{"formula": "Ti4Ge2Ni5Si", "sg": "C2", "xc": "MACE-MPA-0 (machine-learned potential)", "conventional cell volume [Å³]": 324.5, "number of atoms in the cell": 24}
{"formula": "Li2NiCl6", "sg": "P-31m", "xc": "r2SCAN+rVV10", "volume of the conventional unit cell [Å³]": 168.0, "number of atoms in the cell": 9}
{"formula": "CoSn", "sg": "P63/mmc", "xc": "r2SCAN", "unit cell volume [Å³]": 69.20, "number of formula units Z": 2, "volume per atom [Å³]": 17.30}
{"formula": "MnNBr3", "sg": "C2/m", "xc": "r2SCAN+U+rVV10", "unit-cell volume (Z = 4) [Å³]": 639.6}
{"formula": "MnFeCo2", "sg": "P4/mmm", "xc": "r2SCAN", "volume of the conventional unit cell [Å³]": 45.84, "number of formula units Z": 1}
{"formula": "Mn2Au5", "sg": "C2/m", "xc": "r2SCAN", "cell volume V [Å³]": 235.9, "number of formula units Z": 2}
{"formula": "ScCu2AlGa2", "sg": "Cccm", "xc": "r2SCAN", "unit cell volume (24 atoms) [Å³]": 368.0}
{"formula": "HgTlGaSnBr4", "sg": "Cm", "xc": "r2SCAN", "cell volume (16 atoms) [Å³]": 520.0}